DFT results

HSE06 hybrid DFT gives a random alloy of CaLu0.75Al1.25O4 (space group Pnma) a calculated band gap with SOC of 5.58 eV, a calculated band gap bowing parameter of 2.00 eV and a bowing parameter with spin-orbit coupling of 2.44 eV.
r2SCAN meta-GGA predicts that Sc4NSe3 (space group Cmmm) has a K_0 of 102 GPa.
r2SCAN+rVV10 with HSE06 band edges gives TaSe2/ML WSe2 (remark: this method failed a lab check: a barrier's change between two contacts, against spectra) a barrier height Φ_Bn of 1.81 eV and a barrier height Φ_Bp of -0.0644 eV.
r2SCAN+U gives sodium manganese pyrophosphate (space group P-1) an average vibrational frequency of the sodium atoms of 164 1/cm, an average vibrational frequency of the manganese atoms of 190 1/cm, an average vibrational frequency of the phosphorus atoms of 639 1/cm and an average vibrational frequency of the oxygen atoms of 496 1/cm.
r2SCAN meta-GGA predicts that Ca2Fe2C3 (space group C2/m) has a formation energy from the elements of 0.00 eV per atom.
r2SCAN meta-GGA predicts that a titanium substitutional on hafnium in HfPd5Al (space group P4/mmm) (25% Ti-doped) has an electronic DOS in a window of about ±0.4 eV centered on the Fermi energy of 0.196 states/eV per atom.
r2SCAN meta-GGA predicts that the (0 0 1) MnFe2Co3 surface (space group P4/mmm) has a surface energy per unit area of 2.38 J/m².
HSE06 hybrid DFT gives a random alloy of Ga1.75Al0.25Se3 (space group Cc) a calculated band gap with SOC of 2.15 eV and a calculated band gap bowing parameter of 0.40 eV.
HSE06 hybrid DFT gives potassium cuprate(III) (space group Cmcm) (temperature: 300) a BTE-predicted c-direction phonon thermal conductivity κ_ph at 300 K in HSE06 of 14.91 W/(m K).
r2SCAN+rVV10 predicts that amorphous Hf52Ti26Zr22 oxide (remark: a learned potential made the glass; this method failed its lab check; its conductivities tend to be low) has an Allen–Feldman κ at 100 K of 0.410 W/(m K), an Allen–Feldman κ at 150 K of 0.588 W/(m K), an Allen–Feldman κ at 200 K of 0.725 W/(m K), an Allen–Feldman κ at 250 K of 0.827 W/(m K), an Allen–Feldman κ at 400 K of 0.993 W/(m K) and an Allen–Feldman κ at 500 K of 1.04 W/(m K).
r2SCAN+U predicts that MnTiSb2O8 (space group Cmmm) has a largest on-site spin moment (sphere-integrated) of 4.19 μ_B.
r2SCAN+rVV10 gives amorphous Zn–Sn–Ga–O (19.2 at.% Zn, 15.1 at.% Sn, 6.5 at.% Ga and 59.2 at.% O) (remark: a learned potential made the glass) a harmonic phonon specific heat at 500 K of 0.505 J g⁻¹ K⁻¹ and a harmonic phonon specific heat at 600 K of 0.520 J g⁻¹ K⁻¹.
r2SCAN+rVV10 predicts that the cubic GaP(110)/cubic AlP(110) interface has an interfacial work of separation of 2.21 J/m², a minimum film–substrate interatomic distance of 2.36 Å and an interface dipole Δ of 0.14 eV.
r2SCAN meta-GGA predicts that Sr2CoCuSn4 (space group Amm2) has a modulus of rigidity of 32.8 GPa, an elastic modulus (E) of 82.0 GPa, a Poisson's ratio (μ) of 0.25, a crystallographic density D_x of 6.35 g/cc, an incompressibility K of 54.0 GPa and a universal anisotropy index A^U of 0.18.
r2SCAN meta-GGA predicts that Zn4Ta2O9 (space group P-1) has a calculated bandgap of 3.53 eV.
r2SCAN meta-GGA predicts that V7Fe6 (space group R-3m) has an intraband plasma frequency of 2.79 eV, an RMS Fermi velocity of 2.04 ×10⁵ m/s, a ρλ of 14.5 ×10⁻¹⁶ Ω m², a smallest principal plasma frequency of 2.62 eV, a Drude plasma energy (maximum over directions) of 3.10 eV and a product of resistivity and electron mean free path along the most favourable axis of 12.3 ×10⁻¹⁶ Ω m².
DD-r2SCANH with spin-orbit coupling predicts that K6MgTe4 (space group P6_3mc) has a calculated bandgap of 3.50 eV.
r2SCAN meta-GGA gives ordered Hg0.25Cd0.75O (space group Pmn2_1) (at T = 300 K) a lattice thermal conductivity κ_L of an individual 100 nm crystallite along the a axis of 1.5 W/(m K), an intragrain lattice thermal conductivity along b for a grain size of 100 nm of 1.4 W/(m K) and a c-axis lattice thermal conductivity of a single 100 nm grain of 2.1 W/(m K).
r2SCAN+rVV10 with HSE06 band edges gives a phosphorus substitutional on arsenic in Ba2SrAs4 (space group Fdd2) (16b site (0.08, 0, 0.01), under growth conditions most favorable to the defect) a formation energy in the 0 charge state with the Fermi level at the valence band maximum of 0.11 eV.
r2SCAN+rVV10 gives the (0 1 0) Ag2HgSiSe3S surface (space group Cm) a surface energy per unit area of 0.47 J/m².
r2SCAN+rVV10 predicts that AgHgBrF2 (space group P2_1/m) has a formation energy from the elements of -1.12 eV per atom.
r2SCAN+U gives LiTl2CoF6 (space group Immm) an average Bader charge of Li of 0.94 e, an average Bader charge of Tl of 0.90 e, an average Bader charge of Co of 1.96 e and an average Bader charge of F of -0.78 e.
HSE06 + SOC predicts that Ba3Rh(CN)3 (space group P63/m) has a thermoelectric power of the undoped crystal at 600 K with density-of-states scattering of -783 uV/K and a thermoelectric power of the undoped crystal at 900 K with density-of-states scattering of -522 uV/K.
r2SCAN+U gives cadmium orthovanadate (space group C2/m) a V/N of 13.2 Å3/atom.